First-principles data

With r2SCAN+U, we obtain for NaSrVF6 (sodium strontium vanadium fluoride) (P312) a total magnetic moment of 2.00 μB per formula unit.
Calculations on NbWO4 (Cmmm) with optB86b-vdW yield a magnetic moment of 0.00 μB per formula unit.
Calculations on K3Nb2O6 (potassium niobium oxide) (I4/mmm) with DFT (r2SCAN) yield a total spin moment of 0.54 μB per formula unit.
Calculations on VCl (vanadium chloride) (Fm-3m) with LDA (VWN) (remark: not the ground state) yield a magnetic moment of 3.67 μB/formula unit.
Calculations on Ca2Pt6B3 (calcium platinum boride) (P-6m2) with DFT (r2SCAN) yield a magnetic moment of 0.00 μB per formula unit.
Calculations on Ag4SO4Te (P213) with r2SCAN+rVV10 yield a net magnetic moment of 0.00 μB/formula unit.
Calculations on Nb4SeS (P4mm) with DFT (r2SCAN) yield a magnetic moment of 0.00 μB per formula unit.
With DFT (r2SCAN), we obtain for Mg15AgSi16O48 (Cmm2) (remark: the magnetic order is undecided) a total magnetic moment per formula unit of 1.00 μB.
Calculations on Fe6Ga2N (iron gallium nitride) (Fm-3m) with DFT (r2SCAN) (remark: other calculations of this phase find no net moment) yield a total spin moment of 14.82 μB/formula unit.
With DFT (LDA), we obtain for CdMnMg2SeTe3 (Pm) (remark: not the ground state) a net magnetic moment of 5.00 μB/formula unit.
Calculations on Ca14NaB5N15 (P4) with DFT (r2SCAN) yield a magnetic moment of 0.00 μB/formula unit.
Calculations on spinel calcium indium sulfide with DFT (r2SCAN) yield a net moment per formula unit of 0.00 μB.
With DFT (r2SCAN), we obtain for PdCu3 intermetallic (I4/mmm) a total spin moment of 0.00 μB/formula unit.
Calculations on Ba2MgGa3 (Cm) with DFT (r2SCAN) yield a net moment of 0.00 μB/formula unit.
With PBE+U, we obtain for Na4FeGaO5 (sodium iron gallium oxide) (Cmcm) a total magnetic moment of 0.00 μB per formula unit.
Calculations on α-quartz germanium dioxide (P3121) with r2SCAN+rVV10 yield a net magnetic moment of 0.00 μB per formula unit.
With DFT (r2SCAN), we obtain for CdMnNb2O7 (cadmium manganese niobium oxide) (Ima2) a net moment of 0.00 μB/formula unit.
With AM05+SOC, we obtain for TaCrIr10 intermetallic (C2/m) (remark: another spin order may be lower) a net magnetic moment of 0.78 μB per formula unit.
With WC, we obtain for Rh2Co3 intermetallic (I4/mmm) a total spin moment of 5.50 μB/formula unit.
With HISS, we obtain for NbFeIrAl intermetallic (F-43m) (remark: doubtful: the run may have ended in a false, metastable or unconverged electronic or spin state; other calculations of this phase find no net moment) a net moment of 1.0 μB/formula unit.
With DFT (r2SCAN), we obtain for KCo2P2 (potassium cobalt phosphide) (I4/mmm) a total magnetic moment of 0.00 μB/formula unit.
With DFT (r2SCAN), we obtain for MnSnTe2 (manganese tin telluride) (I41/amd) a total magnetic moment per formula unit of 0.00 μB.
With r2SCAN+U+rVV10, we obtain for AuVCl6 (P21/c) (remark: the magnetic order is undecided) a magnetic moment of 2.0 μB per formula unit.
Calculations on FeCo3B4 (iron cobalt boride) (Pmm2) with DFT (LDA) yield a net moment per formula unit of 0.35 μB.
Calculations on zinc-blende germanium carbide with DFT (r2SCAN) yield a total magnetic moment per formula unit of 0.00 μB.
With DFT (LDA), we obtain for EuPbTi2O6 (europium lead titanium oxide) (I-42m) (remark: another spin order may be lower) a magnetic moment of 6.80 μB per formula unit.
With DFT (r2SCAN), we obtain for TcAlGe (technetium aluminum germanide) (P4/nmm) a net moment per formula unit of 0.00 μB.
With hybrid DFT (HSE06), we obtain for Nb2LaSrO3N3 (Pm) a net moment of 0.00 μB/formula unit.
With vdW-DF2, we obtain for Co6PbSb (cobalt lead antimonide) (P4/mmm) (remark: another spin order may be lower) a total spin moment per formula unit of 5.53 μB.
Calculations on Mg3Mn2N4 (P1) with DFT (r2SCAN) yield a magnetic moment of 0.00 μB/formula unit.
With DFT (r2SCAN), we obtain for Fe2NiB (iron nickel boride) (I-4) a magnetic moment per formula unit of 5.53 μB.
With DFT (r2SCAN), we obtain for VRu5Co4 intermetallic (P4/mmm) (remark: another spin order may be lower) a net moment of 11.95 μB/formula unit.